crystal  symmetry  functional  result
Li5As2  R-3m, No. 166  DFT (r2SCAN)  cell volume V (hexagonal axes, Z = 3) 335.2 Å³
La4Au3Ga  Pmm2  DFT (r2SCAN)  cell volume V 223.0 Å³; number of formula units Z 1